Simulation summary

formula  symmetry  system  method  remark  result
Na2LiSb  No. 186  -  GGA-PBEsol  doubtful  ⟨ε_∞⟩ 9.452; long-wavelength index of refraction (isotropic average) 3.074
MgCdS2  I-42d  -  HSE06+D3  -  atomic volume 23.1 Å^3/atom
Li2VO2F  No. 164  -  r2SCAN+U  -  largest atom-resolved magnetic moment 1.47 μB; saturation magnetic polarisation J_s 0.00 T
ThSbSe  No. 129  -  r2SCAN+rVV10  -  formation energy from the elements -1.47 eV/atom
U2Co2In  P4/mbm  -  r²SCAN  -  bulk modulus B_0 87 GPa
NaCaCu2O4  Amm2  -  r²SCAN  -  charge-current spin polarization P_j (majority spin positive) 0.0 %; smallest principal plasma frequency 0.51 eV; ω_p (maximum over directions) 5.12 eV; ρ_0λ 26.2 10⁻¹⁶ Ω m²; best-axis ρλ product 9.0 10⁻¹⁶ Ω m²; ρ × λ (worst-case axis) 632.2 10⁻¹⁶ Ω m²
Cs2H17  No. 143  start: HSE06  derived from G0W0@HSE06  -  band gap increase from HSE06 to G0W0 2.07 eV
W2CoNiSi2  No. 40  -  r²SCAN  -  net magnetic moment μ 0.00 μB per atom
MoSeTe  No. 31  atomically thin sheet, 2 layers  PBE+D3(BJ)  -  cleavage energy E_cl 0.62 J/m²
YVI6  No. 148  -  r2SCAN+rVV10  -  density 5.14 g/cc; energy relative to competing phases 90 meV per atom; cohesive energy (E_coh) 3.32 eV/atom
NaBiTeSe  No. 156  1 + 1 superlattice  GW (G0W0@LDA)  -  calculated electronic band gap 1.46 eV
CuFeSe2  No. 160  -  r2SCAN+rVV10  -  net magnetic moment μ 0.00 μB per atom
Rb2Tl3Mo2I11  No. 8  -  r²SCAN  -  formation energy from the elements -0.78 eV/atom
tetragonal Mn2PtGa  No. 119  -  GGA-PBE  -  density 11.18 g/cc; energy relative to competing phases 11 meV per atom; cohesive energy (E_coh) 4.32 eV/atom; DOS at the Fermi level 0.47 per eV per atom
BaCo2O4  Cmc21  -  HSE  -  calculated lowest direct bandgap 2.86 eV; density 4.99 g/cc
MoReS2Se2  No. 8  atomically thin sheet, 2 layers  PBE+rVV10L  doubtful  WF 4.11 eV
Hf3ZrCN3  Pm-3m  -  r2SCAN, from the optical spectrum  -  plasma frequency of the conduction electrons 7.43 eV
TiRuGe  No. 129  -  PET-MAD-S 1.6 (machine-learned potential)  -  lowest zone-centre optic mode frequency (negative when imaginary) 145.9 cm^-1
Ta2Mo2O11  R-3m  -  r²SCAN  -  formation energy from the elements -2.56 eV/atom
KLa2PaO6  No. 164  temperature: 300  GGA-PBEsol  -  lattice thermal conductivity along the most conductive direction at room temperature from the Boltzmann transport equation with PBEsol 6.10 W/m-K; PBEsol Boltzmann-transport lattice thermal conductivity κ_l along the lowest-κ direction at room temperature 1.79 W/m-K; ratio of κ_ph in the most conductive direction to that in the least conductive (300 K, Boltzmann equation, PBEsol) 3.40; directionally averaged isotopically pure lattice thermal conductivity κ_lat at room temperature from the Boltzmann transport equation with the PBEsol functional 4.68 W/m-K; mean frequency-normalised phonon broadening at room temperature from Boltzmann transport with the PBEsol functional 2.7 %; interband tunnelling share of κ_lat at room temperature (Boltzmann equation, PBEsol functional) 8 %
Nb  No. 229  -  GGA-PBE  -  average DOS within approximately ±0.2 eV of the Fermi level 1.544 states/eV per atom; mean Fermi speed 5.516 10⁵ m/s
CdMg4S5  No. 160  -  PET-OMAD-S (machine-learned potential)  -  formation energy from the elements -1.26 eV/atom
ScAlN2  R-3m  -  GGA-PBE  -  calculated electronic band gap 0.76 eV
Y2C2HBr  No. 8  -  r2SCAN with the coupling to phonons  -  γ (r2SCAN) 7.89 mJ/(mol K²)